First-principles data

PdAu$_{8}$Al$_{6}$ in R-3; r2SCAN meta-GGA; real part of the dielectric constant at a wavelength of 633 nm: -14; absorptive part ε$_{2}$ of the complex permittivity for 633 nm light: 27
ZrPd$_{2}$Si$_{2}$ in Cmc2$_{1}$; r2SCAN meta-GGA; shear modulus of elasticity: 68.5 GPa; Young modulus: 181 GPa; negative ratio of transverse to axial strain: 0.32; volumetric mass density: 7.56 g/cm^3; bulk modulus under hydrostatic loading: 171 GPa; universal anisotropic index: 0.15